Formula	Space group	Case	Method	Remark	Result
Na2S	P63/mmc	(11-23) surface	r²SCAN	perhaps lowered by a distortion	surface energy σ 0.39 J/m^2
RbCe2Se3	P63/mmc	-	r²SCAN+rVV10	-	electric field gradient V_zz at Rb -5.05 ×10²¹ V/m²; η of the EFG at Rb 0.00; modulus of the rubidium nuclear quadrupole coupling e²Qq/h 16.3 MHz; highest ν_NQR(Rb) 8.16 MHz
SrPt3Ga4	P4/mmm	-	r²SCAN	-	DOS at E_F with SOC 0.43 per eV per atom
HfZrS3Se	Pm	+2% uniaxial strain along [001]	HSE06+D3	-	theoretical band gap 1.61 eV